{"formula": "Pd2InF7 (palladium indium fluoride)", "sg": "P2_1/c", "xc": "r2SCAN", "unit cell volume [Å³]": 1033, "number of atoms in the cell": 80}
{"formula": "intermetallic Fe4Ni", "sg": "R-3m", "xc": "r2SCAN", "cell volume V (hexagonal axes, Z = 3) [Å³]": 174.8}
{"formula": "cadmium cyanamide", "sg": "R-3m", "xc": "BEEF-vdW", "unit-cell volume (hexagonal axes, Z = 3) [Å³]": 167.9}
{"formula": "MgHg3Te4 (magnesium mercury telluride)", "sg": "P-4m2", "xc": "vdW-DF-cx", "conventional cell volume [Å³]": 272.6, "number of formula units Z": 1}
{"formula": "K2GeAs2", "sg": "Ibam", "xc": "PBEsol", "unit cell volume (Z = 4) [Å³]": 605.0, "volume per atom [Å³]": 30.25}
{"formula": "WSi2N4", "sg": "P63/mmc", "xc": "r2SCAN", "unit cell volume [Å³]": 146.6, "number of formula units Z": 2}
{"formula": "AlVTa2O8", "sg": "I-4", "xc": "SevenNet-l3i5 (machine-learned potential)", "cell volume V (24 atoms) [Å³]": 243.6, "volume per atom [Å³]": 10.15}
{"formula": "Ca3Pt", "sg": "Cmcm", "xc": "r²SCAN+rVV10", "unit cell volume (16 atoms) [Å³]": 483.4, "volume per atom [Å³]": 30.21}
{"formula": "PbSi4C", "sg": "Imm2", "xc": "HISS", "unit cell volume (Z = 2) [Å³]": 225.9, "volume per atom [Å³]": 18.83}
{"formula": "marcasite cobalt disulfide", "xc": "r2SCAN", "cell volume V [Å³]": 86.34, "number of atoms in the cell": 6, "volume per atom [Å³]": 14.39}
{"formula": "ordered PbS0.5Te0.5", "sg": "R-3m", "xc": "LDA", "volume of the conventional unit cell (hexagonal axes, 12 atoms) [Å³]": 339.6}
{"formula": "Ba2Mn4As2Te3", "sg": "I4/mmm", "xc": "r²SCAN+rVV10", "unit-cell volume (Z = 2) [Å³]": 604.8}